{"formula": "CaP2", "sg": "P21/c", "xc": "DFT-r2SCAN", "mean Ca Bader volume [Å^3]": 14.0, "mean P Bader volume [Å^3]": 26.1}